DFT results

Li₃AlSb₂ (space group Cmce, No. 64)
functional: r2SCAN+rVV10
volume of the conventional unit cell (48 atoms): 1076 Å³

CdHgTe₂ (space group P4̄m2, No. 115)
functional: PET-OMat-S (machine-learned potential)
volume of the conventional unit cell (4 atoms): 146.8 Å³

Sr₄N₂O (space group I4/mmm, No. 139)
functional: DFT-PBE
volume of the conventional unit cell (14 atoms): 308.1 Å³

Sn₂AsSe (space group P4/mmm, No. 123)
functional: DFT-PBE
volume of the conventional unit cell (Z = 1): 104.4 Å³
volume per atom: 26.11 Å³

VMo (space group Cmmm)
functional: DFT-PBEsol
volume of the conventional unit cell: 56.40 Å³
number of formula units Z: 2

IrAs₃ (iridium triarsenide) (space group Im3̄, No. 204)
functional: PBE+D3
volume of the conventional unit cell (32 atoms): 613.8 Å³
volume per atom: 19.18 Å³

NaBeAs (space group P6₃/mmc, No. 194)
functional: r2SCAN+rVV10
volume of the conventional unit cell: 109.9 Å³
number of formula units Z: 2
volume per atom: 18.32 Å³

Sr₂CaRuO₆ (space group I4/m, No. 87)
functional: r2SCAN+D3(BJ)-ATM
volume of the conventional unit cell: 268.8 Å³
number of formula units Z: 2
volume per atom: 13.44 Å³

Au₂Be₂Si (space group I4/mmm, No. 139)
functional: DFT (r2SCAN)
volume of the conventional unit cell: 142.0 Å³
number of atoms in the cell: 10
volume per atom: 14.20 Å³

Cs₃BeF₅ (space group I4/mcm, No. 140)
functional: DFT (r2SCAN)
volume of the conventional unit cell (Z = 4): 737.6 Å³

Bi₇Mg₅Te₁₆ (space group R3m, No. 160)
functional: r2SCAN+rVV10
volume of the conventional unit cell (hexagonal axes, 84 atoms): 2670 Å³

Zn₂ScNbN₄ (space group Pm, No. 6)
functional: DFT (r2SCAN)
volume of the conventional unit cell: 92.88 Å³
number of atoms in the cell: 8